When monoclinic gallium titanium fluoride Ga2TiF8 (C2/m) is calculated with r2SCAN+U, the cell volume V (Z = 2) is 292.2 Å³.
When hexagonal tungsten tantalum selenide W3TaSe8 (P-6m2) is calculated with r2SCAN+D3(BJ), the cell volume V is 251.0 Å³, the number of formula units Z is 1 and the volume per atom is 20.92 Å³.
When rhombohedral SnSi8C (R3m) is calculated with PET-OMat-S (machine-learned potential), the cell volume V (hexagonal axes) is 588.2 Å³, the number of formula units Z is 3 and the volume per atom is 19.61 Å³.
When CsGeI3 (R3m) is calculated with LAK, the cell volume V (hexagonal axes) is 703.4 Å³ and the number of atoms in the cell is 15.
When AgCu2PS4 (Pmn21) is calculated with DFT (r2SCAN), the cell volume V (Z = 2) is 294.7 Å³.
We ran rev-vdW-DF2 on 1T-Sc2CCl2 (P-3m1) and found that its cell volume V (5 atoms) is 89.95 Å³ and its volume per atom is 17.99 Å³.
When orthorhombic ordered Cd0.2Hg0.8Te (Imm2) is calculated with DFT (PBEsol), the cell volume V is 690.8 Å³ and the number of atoms in the cell is 20.
We ran rVV10 on rhombohedral PuCo3 intermetallic (R-3m) (remark: doubtful) and found that its cell volume V (hexagonal axes) is 520.2 Å³ and its number of formula units Z is 9.
We ran r2SCANh on D03 GaFe3 and found that its cell volume V is 200.8 Å³, its number of atoms in the cell is 16 and its volume per atom is 12.55 Å³.
We ran r2SCAN+rVV10 on monoclinic ordered CsSn0.5Ge0.5Br3 (Pm) and found that its cell volume V (10 atoms) is 364.4 Å³ and its volume per atom is 36.44 Å³.
We ran DFT (r2SCAN) on Zr5Zn4Al (P4/mmm) and found that its cell volume V is 185.5 Å³, its number of formula units Z is 1 and its volume per atom is 18.55 Å³.
We ran DFT (PBE) on tetragonal hafnium zirconium oxide HfZr3O8 (P-4m2) and found that its cell volume V is 137.6 Å³, its number of formula units Z is 1 and its volume per atom is 11.47 Å³.
When orthorhombic ordered Cs0.75Li0.25Ge (Pnma) is calculated with DFT (r2SCAN), the cell volume V is 1132 Å³ and the number of atoms in the cell is 32.
When trigonal Cr4Mn3Zn2SbS8 (P31m) is calculated with DFT (r2SCAN), the cell volume V (18 atoms) is 310.9 Å³ and the volume per atom is 17.27 Å³.
We ran PET-OMat-S (machine-learned potential) on hexagonal Nb3VAu3 intermetallic (P-6m2) (remark: not the ground state) and found that its cell volume V (7 atoms) is 125.4 Å³.
We ran DFT (PBEsol) on orthorhombic Ba2RbSi2Cl (Cmmm) and found that its cell volume V is 393.6 Å³ and its number of atoms in the cell is 12.
We ran HSE03 on monoclinic AlIn4Sb3P2 (Cm) and found that its cell volume V is 598.2 Å³ and its number of formula units Z is 2.
When tetragonal SrMgAu2Sn intermetallic (I-4m2) is calculated with OFR2, the cell volume V (Z = 2) is 236.1 Å³ and the volume per atom is 23.61 Å³.
When MoSi2-type CuHf2 is calculated with DFT (r2SCAN), the cell volume V (6 atoms) is 111.2 Å³.
When tetragonal cesium palladium phosphide CsPdP (P4/nmm) is calculated with DFT (PBE), the cell volume V is 217.0 Å³ and the number of atoms in the cell is 6.
We ran DFT (r2SCAN) on tetragonal platinum lead phosphide Pt3PbP (P4mm) and found that its cell volume V is 91.85 Å³ and its number of atoms in the cell is 5.
We ran DFT (r2SCAN) on monazite-type CaSeO4 (P21/c) and found that its cell volume V is 314.4 Å³ and its number of formula units Z is 4.
When stannite InZn2CuSe4 is calculated with DFT (r2SCAN), the cell volume V (Z = 2) is 378.1 Å³ and the volume per atom is 23.63 Å³.
When tetragonal Ti6Mo2CuNi3 intermetallic (I4mm) is calculated with r2SCAN+rVV10, the cell volume V is 340.5 Å³ and the number of atoms in the cell is 24.